Calculated properties

Compound	Symmetry	Theory	Result	measured
LaSr2O3	I4/mmm	r2SCAN+rVV10	elastic shear modulus 62 GPa; Young modulus 158 GPa	-
alpha-germanium	-	r2SCAN meta-GGA	elastic shear modulus 55.2 GPa; Young modulus 132 GPa; Poisson ratio 0.19; crystal density 5.29 g/cm³; bulk modulus 71.5 GPa; universal anisotropy 0.30	shear modulus 54.5 GPa (isotropic aggregate from single-crystal data), Young's modulus 141 GPa (orientation average), Poisson's ratio 0.27 (diamond, 300 K), density 5.32 g/cm³ (α), bulk modulus 75 GPa (4-coordinated)
rock-salt strontium telluride	-	r2SCAN meta-GGA	elastic shear modulus 22.5 GPa; Young modulus 55.6 GPa	-
HfY4N5	I4	r2SCAN meta-GGA	elastic shear modulus 138 GPa; Young modulus 330 GPa; Poisson ratio 0.20; crystal density 7.22 g/cm³; bulk modulus 180 GPa; universal anisotropy 0.01	-